With r2SCAN, we obtain for Ba5Zr3Ti2O15 (R-3m) a theoretical band gap of 2.90 eV. With DD-r2SCANH with spin-orbit coupling, we obtain for CaHgO2 (R-3m) a theoretical band gap of 4.84 eV. Calculations on LiRuO2 (Fd-3m) (no spin) with r2SCAN yield a theoretical band gap of 0.00 eV. Calculations on BiMgO2I (P4mm) with G0W0 with spin-orbit coupling yield a theoretical band gap of 3.10 eV. Calculations on rhombohedral perovskite lanthanum gallate with HSE06 yield a theoretical band gap of 5.49 eV. In the lab, LaGaO3 (orthorhombic perovskite, Pnma) shows a band gap of 4.4 eV. With r2SCAN, we obtain for Li4Zn3O5 (C2) a theoretical band gap of 2.67 eV. Calculations on Hg4Se3S (P-43m) with PBE0 yield a theoretical band gap of 0.00 eV. With r2SCAN, we obtain for Tl3TaS4 (P-43m) a theoretical band gap of 3.79 eV. Experimentally, Tl3TaS4 (I-43m) has a band gap of 2.6 eV.